Calculated properties

formula & symmetry & case & theory & result \\
\hline
Ca-Rh-Au compound Ca$_4$RhAu$_3$ & R$\bar{3}$m & - & r2SCAN meta-GGA & shear modulus 24.9 GPa; Young's modulus 65.4 GPa; Poisson ratio 0.32; density 7.89 g/cm³; hydrostatic bulk modulus 59.0 GPa; universal anisotropy index 0.09 \\
La$_2$(SeO$_3$)$_3$ (lanthanum selenite) & Pnma & substitutional Zr on the La site (Zr$_\text{La}$) & HSE06 hybrid DFT & transition level above valence band (+1/-1) 2.91 eV; transition level below conduction band (+1/-1) 2.14 eV; transition level above valence band (-1/-3) 3.93 eV; transition level below conduction band (-1/-3) 1.12 eV \\
TiAuAl & F-43m & - & r2SCAN meta-GGA & formation energy -0.5 eV/atom \\
YLuVAsO8 & I-4m2 & - & r2SCAN meta-GGA & formation energy -2.9 eV/atom \\
InAl2P2As & Cm & - & DFT (PBEsol) & lowest optical phonon at the zone centre (negative if imaginary) 77.29 cm⁻¹; mean electronic relative permittivity 9.603; mean lattice thermal conductivity at 300 K 21.71 W/(m K); mean lattice thermal conductivity at 300 K with a single isotope of each element 21.75 W/(m K); long-wavelength refractive index (mean over directions) 3.099 \\
ScHf3Zn8 & P3m1 & - & r2SCAN meta-GGA & field gradient Vzz (Sc) -0.15 ×10²¹ V/m²; field gradient's asymmetry (Sc) 0.00; quadrupole coupling size (Sc) 0.821 MHz; highest NQR line (Sc) 0.176 MHz \\
LaCu3Ga2 & P63/mmc & - & r2SCAN meta-GGA & interband ε2 (0.5 eV) 52; interband ε2 (0.75 eV) 50; interband ε2 (1 eV) 33; interband ε2 (1.25 eV) 19; interband ε2 (1.5 eV) 17; interband ε2 (2 eV) 18 \\
tetragonal sodium niobate & P4/mbm & - & r2SCAN meta-GGA & mean Bader charge (Na) 0.90 e; mean Bader charge (Nb) 2.91 e; mean Bader charge (O) -1.27 e \\
Ca1 F1 N1 Sr1 & R3m & Ca-on-Sr antisite (Ca$_\text{Sr}$), in the growth that favours it most & r2SCAN with HSE06 band edges & formation energy with Fermi level in mid gap 0.00 eV \\
TaWTe4 & Pmn21 & - & r2SCAN+rVV10 & exfoliation energy 23.6 meV/Å²; exfoliation energy 90 meV/atom; exfoliation energy without relaxing the layer 28.7 meV/Å²; layer states at Fermi level 0.24 per eV per atom; layer step in vacuum level 0.01 eV \\
Y-Ag-Al compound Y$_3$AgAl$_3$ & C2/m & - & r2SCAN meta-GGA & states at the Fermi level 0.60 per eV per atom \\
barium tin telluride (BaSn$_5$Te$_6$) & C2/m & - & r2SCAN+rVV10 shifted to the HSE06 gap & calculated onset above band gap 0.19 eV; onset of direct absorption at 10 per μm 1.15 eV; direct absorption at 589 nm 91 per μm; efficiency of an ideal solar cell 0.5 μm thick by direct absorption 22.3 % \\
Nb-Co-Cu compound Nb$_2$CoCu & I4/mmm & +3% uniaxial strain along [110] & DFT (PBEsol) & density of states within about 0.2 eV of the Fermi level 0.973 states/eV per atom; energy relative to the unstrained cell 8.794 meV/atom; uniaxial stress, positive in tension 6.144 GPa \\
cesium potassium uranium fluoride (Cs$_2$KUF$_8$) & I$\bar{4}$m2 & - & r2SCAN+U & mean Bader charge (Cs) 0.93 e; mean Bader charge (K) 0.92 e; mean Bader charge (U) 3.19 e; mean Bader charge (F) -0.75 e \\
barium silver lead fluoride (BaAgPb$_2$F$_8$) & P$\bar{1}$ & - & r2SCAN shifted to the HSE06 gap & refractive index at 589 nm (at 36° from a) 1.71; refractive index at 589 nm (at 36° from c) 1.79; refractive index at 589 nm (at 40° from b) 1.87 \\
Ce-Pt compound Ce$_3$Pt$_4$ & R$\bar{3}$ & - & r2SCAN meta-GGA & site moments (Ce) 0.86 μB \\
Mn-Ni-Pd compound Mn$_5$NiPd$_6$ & Immm & - & r2SCAN meta-GGA & states at the Fermi level per eV per atom of its element (Mn 3d) 0.17; states at the Fermi level per eV per atom of its element (Ni 3d) 1.40; states at the Fermi level per eV per atom of its element (Pd 4d) 0.14 \\
yttrium cobalt selenide (Y$_4$CoSe$_3$) & P2/c & - & r2SCAN meta-GGA & bulk modulus 69 GPa \\
B1 Ge6 Ta10 & P$\bar{3}$1m & - & r2SCAN meta-GGA & states at the Fermi level per eV per atom of its element (Ta 5d) 0.52; states at the Fermi level per eV per atom of its element (Ge 4s) 0.013; states at the Fermi level per eV per atom of its element (Ge 4p) 0.086; states at the Fermi level per eV per atom of its element (B 2p) 0.063 \\
Cu2 Ge1 S2 Se2 Zn1 & C2 & - & r2SCAN meta-GGA & volume 20 Å³/atom \\
Ag$_3$SBr (silver sulfide bromide) & Cmcm & - & r2SCAN meta-GGA & mean Bader charge (Ag) 0.45 e; mean Bader charge (S) -0.77 e; mean Bader charge (Br) -0.58 e \\
HfNb2Se6 & C2/m & sheet, 2 layers & HISS & work function 5.5 eV \\
Br4 Cs1 S1 Ta1(1 0 0) & C2 & 5.6 Å film & DFT (PBEsol) & mean distance to the nearest neighbour 2.591 Å; distance between the film's outermost nuclei 3.531 Å; shortest distance between two atoms 2.174 Å \\
C$_6$H$_{12}$F$_6$N$_2$OSi & P2$_1$ & - & r2SCAN+rVV10 & electrons per atom (filled shells, C 2p) 2.8; band centre from the valence band top (filled shells, C 2p) -3.89 eV; electrons per atom (filled shells, O 2p) 5.0; band centre from the valence band top (filled shells, O 2p) -3.03 eV; electrons per atom (filled shells, F 2p) 5.7; band centre from the valence band top (filled shells, F 2p) -3.22 eV \\